Computed values

Task: estimate the r2SCAN result for Nb₄RhC₂ (space group Cmcm).
Answer: width of hyperbolic range 0.00 eV and mean interband ε2 from 800 to 2500 nm 51

Task: estimate the r2SCAN result for Ca₄RhSn₈ (space group Pmm2).
Answer: width of hyperbolic range 0.00 eV and mean interband ε2 from 800 to 2500 nm 55

Task: estimate the r2SCAN result for La₂AgAl₃Ge₄ (space group P4̄m2).
Answer: width of hyperbolic range 0.14 eV and mean interband ε2 from 800 to 2500 nm 34

Task: estimate the r2SCAN result for Sc₃CSbN (space group P3̄m1).
Answer: width of hyperbolic range 0.09 eV and mean interband ε2 from 800 to 2500 nm 27

Q: What does r2SCAN give for Ca5Au4Zn (space group P4/mmm)?
A: The width of hyperbolic range is 0.00 eV and the mean interband ε2 from 800 to 2500 nm is 7.1.

Task: estimate the r2SCAN result for Ba₂Pd₂In (space group Fdd2).
Answer: width of hyperbolic range 0.00 eV and mean interband ε2 from 800 to 2500 nm 32

Task: estimate the r2SCAN result for Ta3NbPt (space group P21/m).
Answer: width of hyperbolic range 0.00 eV and mean interband ε2 from 800 to 2500 nm 64

Task: estimate the r2SCAN result for TaNb₁₄Ir (space group Cmmm).
Answer: width of hyperbolic range 0.00 eV and mean interband ε2 from 800 to 2500 nm 38